Simulation summary

Task: estimate the r²SCAN+rVV10 result for MgC (P3).
Answer: magnetic moment 0.00 Bohr magnetons per atom

Q: What does HSE06 give for ThCr2Si2-type Co2NpSi2 (remark: not the ground state)?
A: The magnetic moment is 0.71 Bohr magnetons per atom.

Task: estimate the r²SCAN result for Fe7Al (Im-3m).
Answer: magnetic moment 2.24 Bohr magnetons per atom

Task: estimate the HSE06 result for FeMnRb2C6N6 (Fm-3m) (+0.5% uniaxial strain along [111]).
Answer: magnetic moment 0.06 Bohr magnetons per atom

Q: What does GGA-PBEsol give for CoAuAg2O4 (Pm) (on the lattice of Na2AuCoO4)?
A: The magnetic moment is 0.00 Bohr magnetons per atom.

Q: What does r²SCAN+U give for Sr2UVO6 (P21/c)?
A: The magnetic moment is 0.00 Bohr magnetons per atom.

Task: estimate the rev-vdW-DF2 result for NiCu2O2 (R-3m).
Answer: magnetic moment 0.20 Bohr magnetons per atom

Task: estimate the r²SCAN+U result for Mn3VSb2P6O24 (R3).
Answer: magnetic moment 0.06 Bohr magnetons per atom

Q: What does HSE06+D3 give for Sb2Se (P-3m1)?
A: The magnetic moment is 0.00 Bohr magnetons per atom.

Q: What does GGA-PBEsol give for AlZnCo2Rh2Ti2 (P4mm)?
A: The magnetic moment is 0.10 Bohr magnetons per atom.

Task: estimate the r²SCAN result for RuLa2N3 (Immm).
Answer: magnetic moment 0.00 Bohr magnetons per atom

Q: What does r²SCAN+rVV10 give for PuBaBr6 (R-3)?
A: The magnetic moment is 0.50 Bohr magnetons per atom.

Task: estimate the r²SCAN+rVV10 result for C12H8Cl2CuN4 (P21/c).
Answer: magnetic moment 0.00 Bohr magnetons per atom

Task: estimate the r²SCAN result for Rh2CoY6 (P21/c).
Answer: magnetic moment 0.00 Bohr magnetons per atom

Task: estimate the r²SCAN+rVV10 result for Nb4H3S8 (P-6m2).
Answer: magnetic moment 0.00 Bohr magnetons per atom

Q: What does r²SCAN give for ZnAu2NiBa8 (P2/m)?
A: The magnetic moment is 0.03 Bohr magnetons per atom.